DFT results

Q: What does r²SCAN+rVV10 with HSE06 band edges give for SnO₂(100) [P4₂/mnm] covered by AgI(110) [F4̄3m]?
A: The valence band offset (film relative to the substrate) is 2.43 eV and the conduction band offset (film relative to the substrate) is 1.85 eV.

Q: What does r²SCAN+rVV10 give for CdC12N2H10Br2 (space group P-1)?
A: The modulus of rigidity is 9.2 GPa, the E is 24.1 GPa, the Poisson's ratio (μ) is 0.31, the ρ is 2.47 g cm⁻³, the bulk modulus of elasticity is 15.9 GPa and the elastic anisotropy index Aᵁ is 9.0.

Q: What does r2SCAN meta-GGA give for K2CdGeS4 (space group C2) (on the lattice of K2CdSnS4)?
A: The lowest Γ-point phonon frequency excluding acoustic modes (imaginary reported as negative) is 56.81 cm^-1, the average high-frequency dielectric constant is 4.101 and the orientationally averaged refractive index in the long-wavelength limit is 2.025.

Task: estimate the r²SCAN+rVV10 with HSE06 band edges result for Sᵢ in TmCsS₂ (space group R3̄m, #166) (remark: further charges may be stable).
Answer: zero-phonon energy for electron capture at a centre of charge +2 2.56 eV, dFC (electron capture, initial charge state +2) 1.26 eV, PL band maximum ħω_max for radiative capture of a CBM electron in charge state +2 1.31 eV and emission linewidth at room temperature for electron capture by the +2 charge state 0.63 eV

Task: estimate the r2SCAN meta-GGA result for NaMnO4 (space group P21/c).
Answer: stiffness matrix element C11 30.7 GPa, stiffness matrix element C12 18.3 GPa, stiffness matrix element C13 15.7 GPa, stiffness matrix element C22 31.5 GPa, stiffness matrix element C23 14.8 GPa and stiffness matrix element C33 58.4 GPa

Task: estimate the r2SCAN meta-GGA result for Pt₃Nb₅ (space group Cmmm, #65).
Answer: CIE L* 82, redness (a*) 0.00, b* (CIELAB color) 3 and CIELAB chroma C* 3

Task: estimate the r2SCAN meta-GGA result for Ga₈PbSi₇O₂₈ (space group P1, #1).
Answer: modulus of rigidity 55 GPa and E 144 GPa

Task: estimate the r2SCAN meta-GGA result for Mo₂KO₆F (space group C2/c, #15).
Answer: ΔE(VB1–VB2) 0.00 eV

Q: What does DFT (PBEsol) give for Ga₂Te₃ (space group I4₁md, #109) ((001) biaxial strain, ε∥ = +1.5%, ε⊥ = 0)?
A: The lowest Γ-point phonon frequency excluding acoustic modes (imaginary reported as negative) is 25.32 cm^-1.

Q: What does r2SCAN meta-GGA give for BiKP₂S₆ (1 0 1̄) (space group P2₁, #4)?
A: The surface IP is 6.1 eV.

Task: estimate the HSE06 hybrid DFT result for C₁₆H₈S₄Se₄ (space group P1̄, #2).
Answer: calculated band-gap energy 3.4 eV

Q: What does r2SCAN meta-GGA give for MgRh2P (space group Cmcm)?
A: The imaginary dielectric function ε2 (interband only) at 0.5 eV is 51, the imaginary dielectric function ε2 (interband only) at 0.75 eV is 39, the imaginary dielectric function ε2 (interband only) at 1 eV is 27, the imaginary dielectric function ε2 (interband only) at 1.25 eV is 16, the imaginary dielectric function ε2 (interband only) at 1.5 eV is 12 and the imaginary dielectric function ε2 (interband only) at 2 eV is 11.

Q: What does r²SCAN shifted to the HSE06 gap give for langbeinite-type Be₃Ca₂Cs₂F₁₂?
A: The refractive index n (λ → ∞) is 1.41, the ion-clamped dielectric constant is 1.98, the RI at 589 nm is 1.41, the constringence is 110, the threshold energy for direct absorption of 1 per micrometer is 9.83 eV and the calculated absorption onset energy minus bandgap is 0.40 eV.

Q: What does G0W0 with spin-orbit coupling give for titanite-type TaAlCaO₅?
A: The calculated band-gap energy is 6.4 eV.

Q: What does HSE06, intrinsic part, bands filled at 300 K give for Bi₆SnPbLiNa (space group R3m, #160)?
A: The intrinsic spin Hall conductivity calculated with HSE06 is 757 ħ/e S/cm and the HSE06 intrinsic SHC for a spin current polarized along its flow direction is 159 ħ/e S/cm.

Q: What does r2SCAN meta-GGA give for Cu₂SrGe (space group P6₃/mmc, #194)?
A: The minimum Cu–Ge interatomic distance is 2.46 angstrom and the minimum Sr–Cu interatomic distance is 3.05 angstrom.